| Compound | Space group | Method | Magnetic moment per atom [μ_B/atom] |
|---|---|---|---|
| Cs1 Ge2 I6 Tl1 | R3 | r2SCAN+rVV10 | 0.00 |